DFT results

[RPBE] Zr₄Pd₂N (Fd-3m): RPBE Ead(CO) = -2.524 eV
[RPBE] (110) In₅Bi₂Te surface (I4/mcm) (remark: relaxed again to a c axis 10% longer than its try's): RPBE Ead(CO) = -0.03 eV, RPBE Ead(COOH) = 0.06 eV, ΔE_CO* − ΔE_COOH* calculated with RPBE = -0.09 eV